Li8LuScTi4Te13 (P3m1) | r2SCAN+DMFT at 600 K with a fixed double counting, paramagnetic | gap in the paramagnetic DMFT spectral function: 0.0 eV | max. local √⟨m_z²⟩ (DMFT): 1.82 Bohr magnetons | largest persistent on-site moment along one axis in the paramagnetic DMFT solution: 1.25 Bohr magnetons
tantalum telluride (Ta₂Te) (C2/m) | HSE | theoretical E_gap with SO coupling: 0.00 eV
BaIn2O4 (P21/m), electrons | HSE06 with spin–orbit coupling | S at carrier concentration 1e+18 cm⁻³ and T = 300 K: -354 μV K⁻¹ | S at carrier concentration 1e+19 cm⁻³ and T = 300 K: -169 μV K⁻¹ | S at carrier concentration 1e+20 cm⁻³ and T = 300 K: -48 μV K⁻¹
Ta-Nb-Pd compound Ta₂Nb₅Pd₂ (P1̄) | r²SCAN | Ta 5d PDOS per atom integrated over occupied states: 4.0 | centre of gravity of the occupied Ta 5d states with respect to the Fermi energy: -1.96 eV | Nb 4d PDOS per atom integrated over occupied states: 4.2 | centre of gravity of the occupied Nb 4d states with respect to the Fermi energy: -1.92 eV | Pd 4d PDOS per atom integrated over occupied states: 9.1 | centre of gravity of the occupied Pd 4d states with respect to the Fermi energy: -3.65 eV
palladium rhodium oxide (PdRhO₄) (Fdd2) | r²SCAN | volume per atom: 10.4 Å³ per atom
Cs3Tl3CdCl8 (R-3m) | r2SCAN+rVV10 | main component Vzz of the EFG tensor at Cs: 7.49 ×10²¹ V/m² | cesium electric field gradient (EFG) asymmetry parameter: 0.67 | modulus of the cesium nuclear quadrupole coupling e²Qq/h: 0.621 MHz | Cs NQR frequency ν_NQR (highest line): 0.127 MHz | main component Vzz of the EFG tensor at Tl: -7.56 ×10²¹ V/m² | thallium electric field gradient (EFG) asymmetry parameter: 0.85
thallium lead bromide (Tl₂PbBr₄) (C2/m) | r²SCAN | theoretical energy band gap: 2.46 eV
Pd-In compound Pd₃In (Pm3̄m), -0.75% equibiaxial strain in (111) | HSE | volume per atom: 15.9 Å³ per atom
bismuth gold fluoride (Bi₂Au₅F₂₁) (P1̄) | r²SCAN | splitting of the top two valence bands: 0.00 eV
platinum copper germanide (Pt₂CuGe₄) (R3̄m) | r²SCAN | Pt–Ge nearest-neighbor distance: 2.50 Å | Pt–Cu nearest-neighbor distance: 2.54 Å | Cu–Ge nearest-neighbor distance: 2.63 Å
titanium tin carbide (Ti₆Sn₂C) (P3̄m1) | r²SCAN | interband part of Im ε(ω) at a photon energy of 3 eV: 13 | interband part of Im ε(ω) at a photon energy of 5 eV: 11
Cd₄AsTe₂I (I4̄2m) | r2SCAN+rVV10 | theoretical min. direct gap: 1.11 eV | theoretical E_gap with SO coupling: 0.90 eV